First-principles data

trigonal BaCl$_6$LiSb (P312) was studied in r2SCAN+rVV10, where its nearest-neighbour Li–Cl distance equals 2.57 Å, its nearest-neighbour Sb–Cl distance equals 2.66 Å and its nearest-neighbour Ba–Cl distance equals 3.07 Å.
Within r2SCAN+rVV10, monoclinic C$_6$H$_6$NNaO$_3$S (P2$_1$/c) is found to have a H 1s orbital occupancy per atom of 0.6, a DOS-weighted average of E − E$_{VBM}$ over occupied H 1s states of -6.44 eV, a S 3p orbital occupancy per atom of 1.5 and a DOS-weighted average of E − E$_{VBM}$ over occupied S 3p states of -7.48 eV.
YPdAuAg (I-4m2) was studied in HSE06 (remark: doubtful: it includes the strain energy of another functional's geometry), where its ΔH$_f$ equals -0.68 eV/atom.
orthorhombic As$_3$InSr$_3$ (Cmce) was studied in r2SCAN+rVV10, where its nearest-neighbour In–As distance equals 2.63 Å and its nearest-neighbour Sr–As distance equals 3.11 Å.